Calculated properties

formula & symmetry & functional & result \\
\hline
YbNaP2S6 & P-1, triclinic & DFT (r2SCAN) & energy above hull 0.0 meV/atom; cohesive energy 3.74 eV/atom; states at Fermi level 0.53 per eV per atom; unenhanced Sommerfeld coefficient 12.4 mJ/(mol K²); density 3.31 g/cm³; formation energy with spin-orbit coupling -0.988 eV/atom \\
LiSe2Br6 & C2/m, monoclinic & r2SCAN+rVV10 & energy above hull 63 meV/atom; cohesive energy 2.20 eV/atom; states at Fermi level 0.18 per eV per atom; unenhanced Sommerfeld coefficient 3.78 mJ/(mol K²); density 4.10 g/cm³ \\
SnAl3Pt4Ca2 & P-4m2, tetragonal & DFT (r2SCAN) & energy above hull 61 meV/atom; cohesive energy 5.11 eV/atom; states at Fermi level 0.45 per eV per atom; unenhanced Sommerfeld coefficient 10.6 mJ/(mol K²); density 9.01 g/cm³; formation energy with spin-orbit coupling -0.990 eV/atom \\
Sr6Pd2In & Immm & DFT (r2SCAN) & energy above hull 39 meV/atom; cohesive energy 2.81 eV/atom; states at Fermi level 0.67 per eV per atom; unenhanced Sommerfeld coefficient 14.22 mJ/(mol K²); density 4.42 g/cm³ \\
CoCaC2 & Cc, monoclinic & DFT (r2SCAN) & energy above hull 62 meV/atom; cohesive energy 5.62 eV/atom; states at Fermi level 0.07 per eV per atom; unenhanced Sommerfeld coefficient 0.64 mJ/(mol K²); density 4.09 g/cm³ \\
PuPa2S3 & C2/m, monoclinic & DFT (r2SCAN) & energy above hull 2 meV/atom; cohesive energy 6.02 eV/atom; states at Fermi level 1.19 per eV per atom; unenhanced Sommerfeld coefficient 16.86 mJ/(mol K²); density 10.36 g/cm³; formation energy with spin-orbit coupling -1.877 eV/atom \\
Zn4NbHf & F-43m, cubic & DFT (r2SCAN) & energy above hull 13 meV/atom; cohesive energy 3.36 eV/atom; states at Fermi level 0.51 per eV per atom; unenhanced Sommerfeld coefficient 7.20 mJ/(mol K²); density 9.55 g/cm³; formation energy with spin-orbit coupling -0.246 eV/atom \\
Cu5Au2Si & I4/mmm & DFT (r2SCAN) & energy above hull 36 meV/atom; cohesive energy 3.91 eV/atom; states at Fermi level 0.28 per eV per atom; unenhanced Sommerfeld coefficient 5.20 mJ/(mol K²); density 11.71 g/cm³; formation energy with spin-orbit coupling -0.037 eV/atom \\
Pt2NiLa & R-3m, rhombohedral & DFT (r2SCAN) & energy above hull 34 meV/atom; cohesive energy 5.84 eV/atom; states at Fermi level 0.58 per eV per atom; unenhanced Sommerfeld coefficient 5.48 mJ/(mol K²); density 13.55 g/cm³; formation energy with spin-orbit coupling -0.839 eV/atom \\
Ti2GeSi3 & Pmmn, orthorhombic & DFT (r2SCAN) & energy above hull 38 meV/atom; cohesive energy 5.04 eV/atom; states at Fermi level 0.22 per eV per atom; unenhanced Sommerfeld coefficient 3.06 mJ/(mol K²); density 4.77 g/cm³ \\
MnCeO4 & I-4m2, tetragonal & r2SCAN+U & energy above hull 312 meV/atom; states at Fermi level 0.05 per eV per atom; unenhanced Sommerfeld coefficient 0.78 mJ/(mol K²); density 5.08 g/cm³ \\
HfTiIr4Zn2 & P4/mmm & DFT (r2SCAN) & energy above hull 5 meV/atom; cohesive energy 6.11 eV/atom; states at Fermi level 0.08 per eV per atom; unenhanced Sommerfeld coefficient 1.52 mJ/(mol K²); density 15.87 g/cm³; formation energy with spin-orbit coupling -0.781 eV/atom \\